Calculated properties

[DFT-r2SCAN] Pd₈Se₂S in C2/m: electron occupation of the 4d subshell per palladium atom = 9.3, palladium 4d band centre (filled states only, Fermi level at zero) = -2.74 eV, electron occupation of the 4p subshell per selenium atom = 4.2, selenium 4p band centre (filled states only, Fermi level at zero) = -5.54 eV, electron occupation of the 3p subshell per sulfur atom = 4.3, sulfur 3p band centre (filled states only, Fermi level at zero) = -5.83 eV
[HSE06 with spin–orbit coupling] junction between In₀.₁₂₅Al₀.₃₁₂₅Ga₀.₅₆₂₅As and ZnSe₀.₈₇₅Te₀.₁₂₅ on Ge(110): valence band lineup (In₀.₁₂₅Al₀.₃₁₂₅Ga₀.₅₆₂₅As measured from ZnSe₀.₈₇₅Te₀.₁₂₅) = 0.617 eV, theoretical band gap of In₀.₁₂₅Al₀.₃₁₂₅Ga₀.₅₆₂₅As = 1.58 eV, theoretical band gap of ZnSe₀.₈₇₅Te₀.₁₂₅ = 2.08 eV
[DFT-HSE06] 2H-CuAlO2 in P63/mmc, Al vacancy: (-3/-2) charge transition level above the VBM = 1.26 eV, (-3/-2) charge transition level below the CBM = 2.23 eV
[r2SCAN on a learned potential's paths] Ba₃AlGe₂ in Pnma, migration of the Ba interstitial, path: the easiest: migration energy = 0.52 eV
[DFT-r2SCAN] Ba₃Au₈Zn₃ in C2/m: electron occupation of the 5p subshell per barium atom = 6.0, barium 5p band centre (filled states only, Fermi level at zero) = -13.72 eV, electron occupation of the 5d subshell per gold atom = 9.8, gold 5d band centre (filled states only, Fermi level at zero) = -4.53 eV, electron occupation of the 3d subshell per zinc atom = 10, zinc 3d band centre (filled states only, Fermi level at zero) = -7.50 eV
[DFT-r2SCAN] YNi₂Rh₃ in P6/mmm: CIELAB lightness L* = 86, CIE 1976 a* coordinate = 0.00, CIE b* = 2, CIELAB chroma C* = 2
[DFT-r2SCAN] V₃Pt on Ge(110): areal energy density of the interface = 0.86 J/m^2
[DFT-r2SCAN] Fe2B in Fddd: product of resistivity and electron mean free path along the least favourable axis = 18.0 ×10⁻¹⁶ Ω m², current spin polarization = 38 %
[r2SCAN+rVV10] Ba₂PtIn₂BiAs₂ in P3m1, (011̄1) face: surface energy per unit area = 0.7 J/m^2
[DFT-r2SCAN] Ba₂Au₃ZnSn₄ in P4̄m2: reflectance dip wavelength = 520 nm, R_min at the reflectivity dip = 49 %
[DFT-HSE06] Zn3STe2 in I212121: density ρ = 5.745 g cm⁻³, avg. NN distance rNN = 2.538 Å, lattice parameter a = 4.108 Å, cell parameter along the b axis = 7.224 Å, c-axis lattice parameter = 18.83 Å
[DFT-r2SCAN] Cu₂GaS₃ in Cc: electron occupation of the 3d subshell per copper atom = 9.6, copper 3d band centre (filled states only, Fermi level at zero) = -2.24 eV, electron occupation of the 4s subshell per gallium atom = 1.0, gallium 4s band centre (filled states only, Fermi level at zero) = -8.30 eV, electron occupation of the 4p subshell per gallium atom = 1.7, electron occupation of the 3p subshell per sulfur atom = 4.8
[r2SCAN+U+rVV10] LiTi₂Br₈ in C2/m: formation enthalpy = -1.3 eV/atom
[DFT-r2SCAN] Mg₂MnGaN₄ in Pmn2₁: effective valence band density of states (300 K) = 3.4e+19 cm⁻³, E(VB) − E(VB−1) in the spin channel of the valence-band maximum = 0.64 eV, energy separation between the spin-up and spin-down valence-band maxima = 1.25 eV
[r2SCAN+rVV10] Er₂AsCl₂ in P3̄m1 (remark: 4f moments left out): magnetization M = 0.0 μB/atom
[r2SCAN+rVV10] KSrCu₂Cl₆ in P1̄: magnetization M = 0.1 μB/atom
[r2SCAN+rVV10 shifted to the HSE06 gap] Cs3Fe2S4 in Pnma: lowest photon energy with direct absorption coefficient α_dir ≥ 1 μm⁻¹ = 2.76 eV, theoretical offset of the absorption onset above the band gap = 0.05 eV, lowest photon energy with direct absorption coefficient α_dir ≥ 10 μm⁻¹ = 2.88 eV, direct absorption coefficient at 589 nm = 0.00 per μm, ideal solar cell efficiency for a 0.5 μm thick absorber with direct absorption only = 7.4 %
[G0W0@r2SCAN] CuAu-I ordered InGaAs2 in P-4m2: fast impact-ionisation onset E_onset (electrons, G0W0) = 5.65 eV, theoretical G0W0 band gap used for the impact ionization rates = 0.64 eV, onset of fast hole impact ionization (II) in one-shot GW = 4.1 eV, G0W0 electron lifetime at 15 eV above the CBM = 0.54 fs; vs experimental value: Ga0.5In0.5As (alloy): band gap = 0.8 eV (polycrystal, 100 K, direct, n = 5e16 to 2.5e18 cm-3, photoconductivity)
[DFT-r2SCAN] Ti2WGa2 in P4/mbm: unscreened Drude plasma energy = 4.02 eV, lowest bare plasma energy over all polarisations = 3.59 eV, energy of the lowest-lying plasmon = 18.92 eV, solar energy absorption of an opaque layer = 47 %, T_vis of a 10 nm film = 25 %, energy width ΔE of the hyperbolic window = 0.00 eV
[r2SCAN+U shifted to the HSE06 gap] KMn₂O₄ in P1̄: n(0) = 2.07, high-frequency dielectric constant ε∞ = 4.28, RI at 589 nm = 2.18, zero-frequency electronic birefringence Δn(0) = 0.371, birefringence at 589 nm = 0.457, lowest photon energy with direct absorption coefficient α_dir ≥ 1 μm⁻¹ = 2.64 eV
[DFT-r2SCAN] V8Mn in I4/mmm: unscreened plasma frequency = 5.74 eV, Fermi-surface rms average of vF = 3.50 ×10⁵ m/s, resistivity–mean free path product (ρλ) = 5.74 ×10⁻¹⁶ Ω m², ωp,min = 5.16 eV, maximum plasma energy ħω_p = 6.75 eV, electrical resistivity times electron mean free path (ρ·λ) for transport along the best axis = 3.91 ×10⁻¹⁶ Ω m²
[rev-vdW-DF2] rock salt VN in Fm3̄m: vL = 9.34 km/s, transverse elastic wave velocity = 5.10 km/s, characteristic Debye temperature Θ = 819 K; vs experimental value: Debye temperature = 420 K (calorimetric)
[DFT-r2SCAN] Ba₈Bi₄O₁₇ in I4mm: formation enthalpy = -2.1 eV/atom
[DFT-r2SCAN] Mg₄HfIn₇ in P3̄m1: reflectivity (450 nm) = 82 %, reflectivity (550 nm) = 82 %, reflectivity (633 nm) = 79 %, reflectivity (650 nm) = 79 %